Computed values

MgB$_2$Se$_4$ [I4/m]
functional: r2SCAN
static ε$_r$: 9